Simulation summary

* I6 Sn1 Zr1 (space group R3̄): PET-OMAD-S (machine-learned potential) unit cell volume (hexagonal axes) 921.0 Å³, number of atoms in the cell 24